[r²SCAN+rVV10] tetragonal PaPo2 (P4/nmm) (remark: the magnetic order is undecided): magnetic moment per formula unit = 1.70 μB
[r2SCAN] triclinic NaPbN (P-1): magnetic moment per formula unit = 0.00 μB
[vdW-DF2] cubic Ni2MnGa (Fm-3m): magnetic moment per formula unit = 4.11 μB
[HSEsol] orthorhombic BaV2O6 (barium metavanadate) (C222): magnetic moment per formula unit = 0.00 μB
[r2SCAN] orthorhombic TiSn3O8 (Pmm2): magnetic moment per formula unit = 0.00 μB
[r²SCAN+rVV10] tetragonal BiAl2Se4 (P4/nnc): magnetic moment per formula unit = 0.00 μB
[PBE+U] Ba3CoGe5O14 (P321) (remark: another spin order may be lower): magnetic moment per formula unit = 3.0 μB
[r2SCAN] rhombohedral Ba3La4O9 (R3): magnetic moment per formula unit = 0.00 μB
[r2SCAN] TiNiGe half-Heusler: magnetic moment per formula unit = 0.00 μB
[r2SCAN] spinel tricobalt tetraselenide (remark: the magnetic order is undecided): magnetic moment per formula unit = 0.00 μB
[optB86b-vdW] Co4Ni2Pt3 (C2/m) (remark: another spin order may be lower): magnetic moment per formula unit = 9.13 μB
[r²SCAN+rVV10] tetragonal Ba4NiSe3 (I4/mmm): magnetic moment per formula unit = 0.00 μB
[SOGGA] rhombohedral TiNbMo2O6 (R3) (remark: another spin order may be lower): magnetic moment per formula unit = 1.55 μB
[r2SCAN] orthorhombic Cs2CoC2O6 (Fdd2): magnetic moment per formula unit = 0.00 μB
[r2SCAN] Zr2AgIn (I4/mmm): magnetic moment per formula unit = 0.00 μB
[r²SCAN+rVV10] Y6MnBr10 (P-1): magnetic moment per formula unit = 0.00 μB
[PBEsol] orthorhombic FePdNi2B2 (Fmm2) (remark: not the ground state): magnetic moment per formula unit = 1.94 μB
[HSE06] rhombohedral Cr4S3Se3 (R3): magnetic moment per formula unit = 0.00 μB
[r2SCAN] orthorhombic VCoSi (Pnma): magnetic moment per formula unit = 0.00 μB
[PBEsol] monoclinic Co3Rh2PtNi2 (Cm) (remark: another spin order may be lower): magnetic moment per formula unit = 7.92 μB
[r2SCAN] orthorhombic LaO(NO3) (lanthanum oxynitrate) (Pmmn): magnetic moment per formula unit = 0.00 μB
[r2SCAN] monoclinic Li4PtCrO6 (C2): magnetic moment per formula unit = 2.00 μB
[r2SCAN] orthorhombic PdIrCo6 (Pmm2) (remark: another spin order may be lower): magnetic moment per formula unit = 11.85 μB
[r²SCAN+rVV10] orthorhombic CsCe2AgSe4 (Cmcm): magnetic moment per formula unit = 0.00 μB